DFT results

At the r²SCAN level, Sc$_{5}$Ta$_{4}$N$_{6}$ in P$\bar{3}$m1, no. 164 shows a net moment per formula unit of 0.00 μB.

At the r²SCAN level, SrCrCoPdP$_{3}$ in Pc, no. 7 (remark: the magnetic order is undecided) shows a net moment per formula unit of 2.06 μB.

According to HSE06+D3, KW2O4F5 in P2/c has a net moment per formula unit of 0.00 μB.

According to HSE06+D3, ThHOCl in R$\bar{3}$m, no. 166 has a net moment per formula unit of 0.00 μB.

At the r²SCAN level, MoRu$_{3}$ in P$\bar{6}$m2, no. 187 shows a net moment per formula unit of 0.00 μB.

According to r²SCAN, Co$_{3}$Pt$_{4}$Ni$_{2}$ in C2/m, no. 12 has a net moment per formula unit of 9.31 μB.

According to r2SCAN+rVV10+SOC, MnTe$_{2}$ in P6$_{3}$/mmc, no. 194 (remark: not the ground state) has a net moment per formula unit of 3.21 μB.

At the r2SCAN+U level, Li$_{5}$Fe$_{3}$Ti$_{2}$O$_{10}$ in P$\bar{1}$, no. 2 shows a net moment per formula unit of 0.00 μB.